MoZrTi2Se7Te in #6
functional: PBEsol+DMFT
linear specific heat coefficient γ: 18.32 mJ/(mol K²)

Cu2SrP2 in #139
functional: DFT-r2SCAN
ΔE_hull: 23 meV per atom
atomization energy per atom: 3.91 eV atom⁻¹
electronic density of states at the Fermi level N(E_F): 0.21 per eV per atom
Sommerfeld parameter γ from the bare DOS at E_F: 2.45 mJ/(mol K²)
theoretical density: 5.53 g/cm³

Tl2CaPaS4 in P2/m
functional: r2SCAN+rVV10
ΔE_hull: 30 meV per atom
atomization energy per atom: 4.76 eV atom⁻¹
electronic density of states at the Fermi level N(E_F): 0.23 per eV per atom
Sommerfeld parameter γ from the bare DOS at E_F: 4.32 mJ/(mol K²)
theoretical density: 6.35 g/cm³
formation energy with SOC: -1.464 eV atom⁻¹

Mn3Cu3Te8 in #166
functional: DFT-r2SCAN
ΔE_hull: 35 meV per atom
atomization energy per atom: 3.09 eV atom⁻¹
electronic density of states at the Fermi level N(E_F): 0.57 per eV per atom
Sommerfeld parameter γ from the bare DOS at E_F: 18.9 mJ/(mol K²)
theoretical density: 6.47 g/cm³
formation energy with SOC: -0.271 eV atom⁻¹